Calculated properties

Tl3MnBr5 [C2/c] by r2SCAN+U+rVV10 -> ρ 6.57 g/cm3, decomposition energy (negative if stable) 41 meV atom⁻¹